Computed values

DFT-HSE06 gives MgAl2SiN4 in Pc a cell volume of 167.4 Å³, a number of atoms in the cell of 16 and a volume per atom of 10.46 Å³.
DFT-r2SCAN predicts that Ta3O7F in Cmmm has a cell volume of 267.5 Å³ and a number of formula units Z of 2.
MACE-MPA-0 (machine-learned potential) gives AuCo2AlO4 in C2/m (remark: doubtful: it relaxed to a cell whose proportions differ from the given one's by over 8%) a cell volume of 192.4 Å³ and a number of atoms in the cell of 16.
SevenNet-0 (machine-learned potential) predicts that Ba2H3I in P-3m1 has a cell volume of 145.2 Å³, a number of atoms in the cell of 6 and a volume per atom of 24.20 Å³.
rVV10 gives HfZrPtTeS5 in Cm a cell volume of 425.3 Å³ and a number of atoms in the cell of 18.
DFT-PBEsol gives Ca4N2BrI in R-3m a cell volume (hexagonal axes) of 503.6 Å³, a number of formula units Z of 3 and a volume per atom of 20.98 Å³.
vdW-DF-C09 predicts that Mg2ZnO3 in Pmmm has a cell volume of 115.1 Å³ and a number of formula units Z of 2.
DFT-r2SCAN gives Ti2RhCu2Ge2Si2 in Pnma a cell volume (Z = 4) of 517.0 Å³.
MACE-MPA-0 (machine-learned potential) gives AgIrTe2 in R-3m a cell volume (hexagonal axes) of 335.0 Å³ and a number of atoms in the cell of 12.
DFT-r2SCAN gives Ba2Pt4AuGe3 in P-4m2 a cell volume (10 atoms) of 213.3 Å³.
PET-MAD-S 1.6+D3(BJ) (machine-learned potential) gives LiBeAs in P4/nmm a cell volume of 83.40 Å³ and a number of formula units Z of 2.
r²SCAN+rVV10 predicts that Rb2SrCaAs2 in P-4m2 has a cell volume of 219.6 Å³ and a number of formula units Z of 1.
MACE-MPA-0 (machine-learned potential) predicts that Cr2CoGe in F-43m has a cell volume of 189.4 Å³ and a number of formula units Z of 4.
DFT-PBEsol predicts that TiSn3 in P42/mnm has a cell volume (16 atoms) of 388.8 Å³.
r²SCAN+rVV10 predicts that InSbSe in P-3m1 has a cell volume (Z = 2) of 189.2 Å³ and a volume per atom of 31.53 Å³.
DFT-r2SCAN gives YTlO3 in R32 a cell volume (hexagonal axes, 30 atoms) of 437.8 Å³ and a volume per atom of 14.59 Å³.
r²SCAN+rVV10 predicts that Hf2PNSe in P-3m1 has a cell volume (10 atoms) of 183.5 Å³.
DFT-r2SCAN gives pentalithium aluminate (Li5AlO4) in Pbca a cell volume of 729.6 Å³, a number of formula units Z of 8 and a volume per atom of 9.120 Å³.
DFT-r2SCAN gives ZrCoGe2 in Pbam a cell volume of 741.1 Å³ and a number of formula units Z of 12.
DFT-PBEsol predicts that Ba3ZrSn2O9 in P4/mmm has a cell volume (15 atoms) of 213.2 Å³.
MACE-MPA-0 (machine-learned potential) gives Ta2FeIr2CoAl2 in P-4m2 (remark: doubtful: it relaxed to a cell whose proportions differ from the given one's by over 8%) a cell volume (8 atoms) of 113.3 Å³ and a volume per atom of 14.17 Å³.
DFT-PBEsol predicts that TaNb3CN3 in P4mm has a cell volume of 85.11 Å³ and a number of formula units Z of 1.
BEEF-vdW gives SeCl4 in C2/c a cell volume (80 atoms) of 2434 Å³ and a volume per atom of 30.43 Å³.
DFT-PBEsol gives ScGaO3 in Pna21 a cell volume of 449.6 Å³, a number of formula units Z of 8 and a volume per atom of 11.24 Å³.